{"formula": "Hg2MgSe2S", "sg": "Cmc2_1, orthorhombic", "case": "holes", "xc": "HSE06 + spin-orbit coupling", "Seebeck coefficient S at T = 300 K and doping concentration 1e+18 cm⁻³ [μV K⁻¹]": 485, "Seebeck coefficient S at T = 300 K and doping concentration 1e+19 cm⁻³ [μV K⁻¹]": 296, "Seebeck coefficient S at T = 300 K and doping concentration 1e+20 cm⁻³ [μV K⁻¹]": 145, "Seebeck coefficient S at T = 300 K and doping concentration 1e+21 cm⁻³ [μV K⁻¹]": 49}
{"formula": "Sn2GeF8", "sg": "C2/m, monoclinic", "case": "electron transport", "xc": "HSE06 + spin-orbit coupling", "Seebeck coefficient S at T = 300 K and doping concentration 1e+18 cm⁻³ [μV K⁻¹]": -623, "Seebeck coefficient S at T = 300 K and doping concentration 1e+19 cm⁻³ [μV K⁻¹]": -427, "Seebeck coefficient S at T = 300 K and doping concentration 1e+20 cm⁻³ [μV K⁻¹]": -240, "Seebeck coefficient S at T = 300 K and doping concentration 1e+21 cm⁻³ [μV K⁻¹]": -88}
{"formula": "Ti2La2O5S2", "sg": "I4/mmm, tetragonal", "case": "holes", "xc": "r2SCAN + spin-orbit coupling", "remark": "The undoped crystal's own electrons and holes change the coefficient by 10 μV/K or more up to 10¹⁸ per cm³ at 900 K, and the second set's often at heavier doping and lower temperature too. Those values hang on the gap, and on giving electrons and holes the same relaxation time. r2SCAN usually makes a gap too narrow. HSE06 gives these bands a gap of 1.98 eV", "Seebeck coefficient S at T = 300 K and doping concentration 1e+18 cm⁻³ [μV K⁻¹]": 498, "Seebeck coefficient S at T = 300 K and doping concentration 1e+19 cm⁻³ [μV K⁻¹]": 300, "Seebeck coefficient S at T = 300 K and doping concentration 1e+20 cm⁻³ [μV K⁻¹]": 122, "Seebeck coefficient S at T = 300 K and doping concentration 1e+21 cm⁻³ [μV K⁻¹]": 52}
{"formula": "Bi2SiO5", "sg": "C2/c", "case": "holes", "xc": "r2SCAN + spin-orbit coupling", "remark": "The holes are so heavy that they may hop rather than move in bands, which the calculation assumes", "Seebeck coefficient S at T = 300 K and doping concentration 1e+18 cm⁻³ [μV K⁻¹]": 740, "Seebeck coefficient S at T = 300 K and doping concentration 1e+19 cm⁻³ [μV K⁻¹]": 541, "Seebeck coefficient S at T = 300 K and doping concentration 1e+20 cm⁻³ [μV K⁻¹]": 343}